Computed values

Formula	Symmetry	observed	Theory	Result
C₃₂H₃₀N₆O₆V₂	P1̄, no. 2	-	HSE06	theoretical minimum direct band gap 2.94 eV; theoretical Eg (with SOC) 2.88 eV
tetragonal BiOCl	-	smallest direct gap 3.5 eV (298 K, optical absorption), band gap 3.2 eV (approximate value), density 7.72 g/cm³ (288 K)	HSE06+D3	theoretical minimum direct band gap 4.19 eV; theoretical Eg (with SOC) 3.27 eV; crystallographic density Dx 8.02 g/cc; energy relative to the most stable decomposition products -119 meV per atom
KSc(SO₄)₂	C2/m, no. 12	-	r2SCAN	theoretical minimum direct band gap 4.99 eV
orthorhombic CaGeO₃ perovskite	-	-	HSE06	theoretical minimum direct band gap 3.93 eV; theoretical Eg (with SOC) 3.85 eV